Simulation summary

When Ba₄InIrO₈(041) surface [Cmmm, No. 65] (top layer BaO, then In and 2 O, from the bulk band edges) is calculated with HSE06, the surface electron affinity is 2.35 eV.

When a (010)-oriented film of Ti₄In (~8 Å slab cut parallel to {001} of the tetragonal parent structure, with Al occupying the outermost In sites) is calculated with PBEsol, the density of states within about 0.2 eV of the Fermi level is 1.498 states/eV per atom, the spin polarisation near the Fermi level is 7.48 % and the largest spin moment on one atom is 0.425 μB.

We ran r2SCAN on the (001) surface of Cu10Hg3Zn2Sn5S20 [C2] (ending in half a plane of Hg over S, Cu, S, Sn and S, from the bulk band edges) and found that its surface electron affinity is 4.85 eV.

We ran r2SCAN on Ba₃Au₂Ga₄ [C2/m, No. 12] and found that its resistivity times mean free path along worst axis is 73.6 ×10⁻¹⁶ Ω m².

When glassy Ta₀.₅₈Si₀.₁₉Ti₀.₁₆Hf₀.₀₇Ox is calculated with r2SCAN+rVV10 (remark: a learned potential made the glass), the Cahill-Pohl minimum thermal conductivity at 300 K is 0.83 W/(m K), the Cahill-Pohl minimum thermal conductivity at high temperature is 0.90 W/(m K), the longitudinal speed of sound is 4.31 km/s and the transverse speed of sound is 2.46 km/s.

We ran r2SCAN with HSE06 band edges on substitutional Al on the Si site in CeSiO₄ (cerium(IV) silicate) [I4₁/amd, No. 141] (growth conditions most conducive to defect formation) and found that its formation energy with Fermi level in mid gap is 1.55 eV.

We ran HSE12s on the (10-11) surface of WPd4 [R-3m] (9.5 Å film) and found that its calculated band gap is 0.00 eV.

We ran r2SCAN+U shifted to the HSE06 gap on Ni₃OF₅ [P2/m, No. 10] and found that its refractive index at long wavelengths is 1.69, its electronic permittivity is 2.87, its refractive index at 589 nm is 1.76, its birefringence at long wavelengths is 0.187, its birefringence at 589 nm is 0.269 and its onset of direct absorption at 1 per μm is 2.93 eV.

When Sr₂Mg(BO₃)₂ [C2/m, No. 12] is calculated with r2SCAN, the electronic permittivity is 3.02, the ionic permittivity is 7.05, the refractive index is 1.74, the birefringence is 0.088, the reflectance below the gap is 0.073 and the electronic polarisability is 12.0 Å³ per formula unit.

We ran r2SCAN on ordered Mg₃In₀.₈Ga₀.₂ [P4/mmm, No. 123] and found that its shear modulus is 23.6 GPa, its Young's modulus is 60.2 GPa, its Poisson ratio is 0.28, its density is 3.40 g/cm³, its hydrostatic bulk modulus is 44.9 GPa and its universal anisotropy index is 0.07.

When the Mg-O pair (Mg_C–O_C) in diamond (carbon) is calculated with HSE06, the transition level above valence band (-1/-2) is 3.94 eV and the transition level below conduction band (-1/-2) is 1.36 eV.

When Pnma SrZrO₃(010) deposited on Fm-3m Rh(100) is calculated with r2SCAN+rVV10 (remark: this method missed its lab check), the electronic permittivity of the film along the normal is 4.25.